formula & symmetry & method & result \\
\hline
Na3O8Sc3Sn & No. 166 & r2SCAN & mean Bader basin volume (Na) 8.3 Å³; mean Bader basin volume (Sc) 8.5 Å³; mean Bader basin volume (Sn) 9.9 Å³; mean Bader basin volume (O) 16.0 Å³ \\
InNOZn & No. 26 & r2SCAN & mean Bader basin volume (Zn) 11.3 Å³; mean Bader basin volume (In) 15.0 Å³; mean Bader basin volume (O) 14.1 Å³; mean Bader basin volume (N) 14.8 Å³ \\